DFT results

1. BeZnSnPbAs4 [I-4]: HISS volume of the unit cell (Z = 2) 382.2 Å³
2. cesium telluride (Cs2Te) [Fm-3m]: r²SCAN+rVV10 volume of the unit cell 695.6 Å³, number of formula units Z 4
3. magnesium oxide (MgO) [P42/mnm]: PBE volume of the unit cell (8 atoms) 101.6 Å³
4. Ag2In2TeSe3 [Fmm2]: PBEsol volume of the unit cell (32 atoms) 915.0 Å³, volume per atom 28.60 Å³
5. ScRhAs [P-62m]: PBE volume of the unit cell (9 atoms) 149.3 Å³, volume per atom 16.59 Å³
6. ZrSnPt2Se8 [P2/m]: rev-vdW-DF2 volume of the unit cell (Z = 1) 281.2 Å³
7. YTiNbIr2 [I-4m2]: PBEsol volume of the unit cell (Z = 2) 194.2 Å³, volume per atom 19.42 Å³
8. B2CS [I-42d]: r²SCAN volume of the unit cell 141.1 Å³, number of atoms in the cell 16
9. YPuCl6 [C2]: r²SCAN+rVV10 volume of the unit cell (Z = 2) 493.3 Å³, volume per atom 30.83 Å³
10. ordered inverse spinel magnesium gallate [P4122]: r²SCAN volume of the unit cell 282.8 Å³, number of formula units Z 4
11. WMoCSi [Pmm2]: r²SCAN volume of the unit cell (4 atoms) 51.49 Å³
12. wurtzite GaAs [P63mc]: r²SCAN volume of the unit cell (Z = 2) 91.58 Å³